DFT results

hafnium niobium chromium nitride (HfNbCrN3) (space group C2/m) by r2SCAN meta-GGA (remark: not the ground state) -> cell volume 255.3 Å³, number of atoms in the cell 24
titanium indium gallium nitride (Ti6InGaN2) (space group Fm-3m) by vdW-DF3-opt1 -> unit cell volume 557.9 Å³, number of formula units Z 4
gallium indium aluminum oxide (GaInAl2O6) (space group P-3m1) by mBEEF -> unit cell volume 102.1 Å³, number of formula units Z 1
barium aluminum silicide (Ba4AlSi3) (space group Pmm2) by r2SCAN meta-GGA -> unit cell volume (8 atoms) 265.9 Å³
cesium manganese fluoride (Cs3MnF5) (space group P4/mmm) by r2SCAN+U -> cell volume (9 atoms) 193.0 Å³
Pt2Ga (space group P63/mmc) by DFT-LDA -> conventional cell volume 87.41 Å³, number of formula units Z 2, volume per atom 14.57 Å³
chromium diarsenide (space group P-6m2) by BEEF-vdW -> volume of the unit cell 53.04 Å³, number of formula units Z 1, volume per atom 17.68 Å³
Ti2Mn2Ir2GaAl (space group P-4m2) by PET-OMat-S (machine-learned potential) -> unit cell volume (8 atoms) 109.5 Å³
Bi4Te5S (space group R-3m) by r2SCAN+rVV10 -> unit cell volume (hexagonal axes, 30 atoms) 1003 Å³
strontium cerium iridium oxide (Sr2CeIrO6) (space group P21/c) by r2SCAN+U -> cell volume 282.4 Å³, number of formula units Z 2, volume per atom 14.12 Å³
Mg4P2Te (space group I-4m2) by HSE06 hybrid DFT -> unit-cell volume (14 atoms) 351.3 Å³
niobium zirconium nitride (NbZr2N) (space group Immm) by MACE-MPA-0 (machine-learned potential) -> volume of the conventional unit cell 139.6 Å³, number of formula units Z 2, volume per atom 17.45 Å³
C4Si3Sn (space group P3m1) by DFT (PBEsol) -> cell volume 93.61 Å³, number of atoms in the cell 8, volume per atom 11.70 Å³
VCo4Ga3 (space group Cmcm) by SevenNet-0 (machine-learned potential) -> conventional cell volume 384.1 Å³, number of atoms in the cell 32, volume per atom 12.00 Å³
lithium iron platinum oxide (LiFe3Pt2O9) (space group P63/mcm) by r2SCAN+U -> cell volume 324.9 Å³, number of formula units Z 2, volume per atom 10.83 Å³
VAg (space group P4/nmm) by HISS -> cell volume V 61.20 Å³, number of atoms in the cell 4
BaSrSiO4 (space group P212121) by r2SCAN meta-GGA -> unit-cell volume (28 atoms) 414.4 Å³
tantalum niobium vanadium sulfide (Ta2NbVS8) (space group Pmm2) by HSE06+D3(BJ) (remark: doubtful: the cell isn't fully relaxed) -> unit cell volume (12 atoms) 217.1 Å³
C3Si2 (space group R3m) by rVV10 -> cell volume (hexagonal axes, 30 atoms) 310.5 Å³
gadolinium bismuth chromium oxide (GdBiCr2O8) (space group I-4m2) by r2SCAN+rVV10 -> conventional cell volume 328.8 Å³, number of formula units Z 2
LaO7ScSi2 (space group C2) by PET-MAD-S 1.6 (machine-learned potential) -> cell volume 280.2 Å³, number of formula units Z 2, volume per atom 12.74 Å³
zirconium tin nitride (Zr2SnN) (space group P63/mmc) by r2SCAN meta-GGA -> conventional cell volume (Z = 2) 138.4 Å³
lithium thiogermanate (space group P42/nmc) by r2SCAN meta-GGA -> cell volume (18 atoms) 355.9 Å³
TiVSi2 (space group R-3m) by DFT (PBEsol) -> cell volume V (hexagonal axes) 180.0 Å³, number of atoms in the cell 12, volume per atom 15.00 Å³